Simulation summary

crystal, symmetry, theory, electronic heat capacity coefficient [mJ/(mol K²)]
CoCuP, P4/nmm, PBEsol+DMFT, 4.422